Calculated properties

- triclinic C₁₈H₁₂N₂O₆ [#2]: r²SCAN with spin–orbit coupling spin-orbit-induced spin splitting in the valence band 0.00 meV, valence-band spin-splitting coefficient α 0.00 eV Å, magnitude of the conduction-band spin splitting 0.00 meV, spin-splitting coefficient α for conduction electrons 0.00 eV Å
- monoclinic Co₇AuAs₁₆O₄₈ [#12]: r²SCAN+U calculated density 5.88 g/cm^3, decomposition energy (negative if stable) 16 meV/atom
- monoclinic C₄H₄Br₂CuN₈O₆ [#14]: r²SCAN+rVV10 density-of-states mass of conduction electrons 12 m₀, N_c at room temperature 1.1e+21 cm⁻³, separation between the lowest conduction band and the next one of the same spin 0.00 eV, energy separation to the opposite-spin conduction band minimum 0.09 eV, hole eff. mass 12 m₀, hole DOS mass m_dh 5.8 m₀
- rhombohedral sodium manganese chromium selenide Na₄Mn₃CrSe₈ [#166]: r²SCAN ρλ figure of merit along the worst transport axis 63.8 ×10⁻¹⁶ Ω m², degree of spin polarization of the current 100 %
- tetragonal zinc tin arsenide (101) contacted by hcp lutetium(10-10): r²SCAN+rVV10 with HSE06 band edges (remark: this method failed a lab check: a barrier's change between two metals on one substrate) electron barrier height 0.152 eV, hole barrier height 0.492 eV
- monoclinic Cu₂HfTe₂Se [#12]: r²SCAN shifted to the HSE06 gap refractive index n along [010] at λ = 589 nm 3.66, refractive index n for 589 nm light polarised normal to (001) 3.98, RI at 589 nm (along a) 4.16
- tetragonal lanthanum palladium silver antimonide La₂Pd₃AgSb₄ [#115]: r²SCAN ρλ figure of merit along the worst transport axis 31.9 ×10⁻¹⁶ Ω m²
- AgMg2GaTe4 [I-42m]: r²SCAN m_e* 0.17 m₀
- monoclinic strontium lanthanum yttrium selenide SrLaY₂Se₄ [#10]: r²SCAN+rVV10 Fermi-level DOS projected onto Sr 4d orbitals (per eV per Sr atom) 0.31, Fermi-level DOS projected onto La 5d orbitals (per eV per La atom) 0.85, Fermi-level DOS projected onto La 4f orbitals (per eV per La atom) 0.23, Fermi-level DOS projected onto Y 4d orbitals (per eV per Y atom) 0.84, Fermi-level DOS projected onto Se 4p orbitals (per eV per Se atom) 0.064
- TiTa2Si2C5 [P3m1]: HSE theoretical energy band gap 0.00 eV
- triclinic intermetallic Ti₃Nb₂Mn₆Zn [#2], double counting: fixed, bands: r2scan, kelvin: 600: r²SCAN+DMFT at 600 K with a fixed double counting minimum of the magnetic-ion character at the VBM and at the CBM (DMFT, 0 if gapless or if the gap is set by a wide band) 0.00 %
- hexagonal aluminum nitride (10-10)/rhombohedral copper gallium oxide (11-20): r²SCAN+rVV10 work of separation 3.16 J/m², shortest interatomic distance across the interface 1.82 Å, interface dipole (ID) 0.94 eV
- tetragonal nickel zinc germanide Ni₂ZnGe [#123]: r²SCAN CIE 1976 lightness 74, a* 1, b* value 12, CIELAB chroma C* 12
- orthorhombic lithium tantalum oxide LiTaO₃ [#62], Ni substitutional on Li (NiLi), defect formation energy minimized over growth conditions: r²SCAN with HSE06 band edges (remark: further charges may be stable) formation energy at the VBM for charge state +3 -5.28 eV, formation energy at the VBM for charge state +2 -4.22 eV, formation energy at the VBM for charge state +1 -2.67 eV, formation energy at the VBM for charge state 0 1.32 eV, formation energy at the VBM for charge state -1 5.86 eV
- monoclinic intermetallic CaZn₁₁Al [#12]: r²SCAN stiffness coefficient c46 -1.1 GPa
- rhombohedral manganese iron tantalum oxide Mn₂FeTaO₆ [#146], (0001) face: r²SCAN surface formation energy 0.89 J/m²
- monoclinic potassium thallium osmium chloride KTl₂OsCl₈ [#10]: r²SCAN+rVV10 K 3p PDOS per atom integrated over occupied states 6.0, normalized first moment of the occupied K 3p projected density of states about the VBM -12.69 eV, Tl 6s PDOS per atom integrated over occupied states 1.9, normalized first moment of the occupied Tl 6s projected density of states about the VBM -3.54 eV, Tl 6p PDOS per atom integrated over occupied states 0.9, Os 5d PDOS per atom integrated over occupied states 5.9
- TaMnIrAl [F-43m], -0.75% uniaxial strain along [111]: r²SCAN lowest zone-center optical phonon frequency (negative if imaginary) 174.5 cm-1
- perovskite CaZrS₃ [#62]: r²SCAN density-of-states mass of conduction electrons 0.99 m₀, N_c at room temperature 2.5e+19 cm⁻³, energy difference between the first and second conduction bands 0.00 eV, hole eff. mass 0.52 m₀, hole DOS mass m_dh 0.60 m₀, valence band effective density of states N_v at room temperature 1.2e+19 cm⁻³
- monoclinic zinc nitride ZnN₆ [#5], (001) in-plane biaxial strain of -3%, no out-of-plane cell relaxation: DD-r²SCANH theoretical minimum direct band gap 6.554 eV
- TaVSn2 [I4mm]: MS-B86bl near-Fermi-level density of states (DOS, window half-width ≈ 0.2 eV) 0.858 states/eV per atom, Fermi-surface average of v_F 3.050 10⁵ m/s
- Al2Te5 [C2/m], I on Te's site, site 4i at 0.41 0 0.12: HSE (-/+) defect level above the top of the valence band 1.12 eV, (-/+) defect level below the bottom of the conduction band 0.30 eV
- tetragonal Nd₂Be₂SiO₇ [#113]: r²SCAN √⟨u²⟩ per Cartesian component for Nd at 298 K 0.061 Å, √⟨u²⟩ per Cartesian component for Be at 298 K 0.072 Å, √⟨u²⟩ per Cartesian component for Si at 298 K 0.056 Å, √⟨u²⟩ per Cartesian component for O at 298 K 0.072 Å
- tetragonal Na₂SrSbF [#123]: GGA-PBEsol mean atomic volume 23.0 Å³/atom
- cubic intermetallic Ta₂VW [#225]: r²SCAN absorption cross section per unit volume of a small sphere in water from 400 to 700 nm 13 μm²/μm³, absorption cross section per unit volume of a small sphere in water from 700 to 1350 nm 4.6 μm²/μm³
- trigonal strontium lanthanum platinum phosphide SrLaPt₂P₂ [#164], biaxially strained by -2% in the (0001) plane: r²SCAN mean atomic volume 21.1 Å³/atom
- tetragonal cesium magnesium phosphide CsMgP [#129]: r²SCAN+rVV10 closest Mg–P contact distance 2.64 Å, closest Cs–P contact distance 3.59 Å
- orthorhombic intermetallic La₃CuAu₂ [#65]: r²SCAN CIE 1976 lightness 83, a* -12, b* value 16, CIELAB chroma C* 20
- orthorhombic cesium rubidium barium bromide CsRb₂Ba₂Br₇ [#44]: r²SCAN+rVV10 hull distance 115 meV/atom, E_coh 3.61 eV atom⁻¹, calculated density 3.45 g/cm^3
- monoclinic CrSiO₃ [#15]: r²SCAN+U V_zz(Si) -2.97 ×10²¹ V/m², Si quadrupolar asymmetry parameter η_Q 0.36
- monoclinic intermetallic Ta₂NbRu₆Pt₃ [#12]: HSE theoretical energy band gap 0.00 eV
- orthorhombic cobalt iron oxide Co₂FeO₄ [#74], 300 K: r²SCAN+U phonon frequency at which cumulative κ_lat reaches 50% of the total 75 cm-1, phonon frequency at which cumulative κ_lat reaches 90% of the total 187 cm-1